Simulation summary

We ran r2SCAN+rVV10 on Tl3VSe4 [I-43m] and found that its conventional cell volume (Z = 2) is 461.6 Å³.
When LiFeS2 [P3m1] is calculated with r²SCAN, the unit-cell volume (4 atoms) is 79.52 Å³ and the volume per atom is 19.88 Å³.
When K2LiFeF6 [P-3m1] is calculated with AM05, the unit cell volume (Z = 1) is 147.0 Å³.
When Mg2ZnS2Se [I4mm] is calculated with GGA-PBEsol, the conventional cell volume is 213.9 Å³ and the number of atoms in the cell is 12.
We ran PET-OMat-S (machine-learned potential) on Sc3CoGa3Ge2 [P-62m] and found that its unit cell volume is 153.9 Å³ and its number of formula units Z is 1.
When Ba2PdWO6 [Fm-3m] is calculated with r2SCAN+U, the unit-cell volume is 565.2 Å³ and the number of atoms in the cell is 40.
We ran WC on La8Sn5Pb [I-4] and found that its unit cell volume is 918.8 Å³ and its number of atoms in the cell is 28.
When ZnHgSn2As4 [I-4] is calculated with HISS, the unit cell volume is 420.2 Å³, the number of atoms in the cell is 16 and the volume per atom is 26.26 Å³.
When IrNi3Cu2 [P-3m1] is calculated with HSE (remark: doubtful), the volume of the conventional unit cell (Z = 2) is 147.4 Å³.
We ran MS0 on NaGaW2O8 [P-3m1] and found that its volume of the conventional unit cell (12 atoms) is 174.5 Å³.
When InAl2Sb3 [Imm2] is calculated with r²SCAN, the cell volume V (Z = 2) is 375.3 Å³ and the volume per atom is 31.27 Å³.
When HfSSe [P63mc] is calculated with r2SCAN+rVV10, the unit cell volume (Z = 2) is 143.9 Å³.
When Bi4SbSi5O18 [Pm] is calculated with HSE, the volume of the unit cell (Z = 1) is 411.9 Å³.
We ran GGA-PBE on Ge2SnTiO6 [Pmm2] and found that its unit-cell volume is 139.2 Å³ and its number of formula units Z is 1.
We ran HSE on Ba2AgO4 [I4/mmm] and found that its unit cell volume (14 atoms) is 224.4 Å³.
When TaSi5C6 [P3m1] is calculated with PET-OMAD-S (machine-learned potential), the unit-cell volume is 131.8 Å³ and the number of atoms in the cell is 12.
We ran optPBE-vdW on BaSnF6 [R-3m] and found that its unit cell volume (hexagonal axes) is 376.2 Å³, its number of atoms in the cell is 24 and its volume per atom is 15.67 Å³.
We ran r²SCAN on GeRu2O5 [P63/mmc] and found that its conventional cell volume is 179.0 Å³ and its number of atoms in the cell is 16.
We ran PET-OMAD-S+D3(BJ) (machine-learned potential) on ordered ZnS0.5Se0.5 [P3m1] and found that its conventional cell volume (16 atoms) is 322.3 Å³.
We ran r²SCAN on LiCo3B2 [P6/mmm] and found that its unit cell volume is 59.94 Å³ and its number of formula units Z is 1.
When CaPdAuGa2 [I-4m2] is calculated with r²SCAN, the volume of the conventional unit cell is 196.4 Å³, the number of formula units Z is 2 and the volume per atom is 19.64 Å³.
When LaBi3O6 [Ia-3] is calculated with r2SCAN+rVV10, the unit cell volume is 1382 Å³ and the number of atoms in the cell is 80.
When HgCd3Te4 [R3m] is calculated with HSE, the unit-cell volume (hexagonal axes) is 848.1 Å³ and the number of formula units Z is 3.
When TaNb4N5 [P-6m2] is calculated with mBEEF, the volume of the unit cell is 106.7 Å³ and the number of atoms in the cell is 10.